Crystal & Space group & System & Theory & Cutoff frequency for 50% of the phonon heat transport [cm^-1] & Cutoff frequency for 90% of the phonon heat transport [cm^-1] \\
\hline
SrCaIn4O8 & R3m & 600 K & DFT-r2SCAN & 48 & 146 \\
α-MnSe & Fm-3m & 300 K & DFT-r2SCAN & 66 & 138 \\
half-Heusler TaCoSn & - & 600 K & DFT-r2SCAN & 88 & 160 \\
Ba3FeS5 & Pnma & 300 K & r2SCAN+rVV10 & 32 & 139 \\
CaTe2O5 & P2_1/c & 300 K & DFT-r2SCAN & 33 & 176 \\
Ga4As3N & P-43m & 600 K & DFT-r2SCAN & 55 & 116 \\
In3S4 & Fd-3m & 300 K & DFT-r2SCAN & 42 & 166 \\
BaCuSi2P3 & P21/m & at 600 K & DFT-r2SCAN & 45 & 223 \\
Ba2FeTaO6 & Fm-3m & 600 K & r2SCAN+U & 84 & 325 \\
Rb5Au3O2 & Pbam & 300 K & r2SCAN+rVV10 & 27 & 127 \\
Zn7P10 & Fdd2 & at 300 K & DFT-r2SCAN & 29 & 138 \\
Mg6NiMnO8 & P4/mmm & 300 K & r2SCAN+U & 85 & 291 \\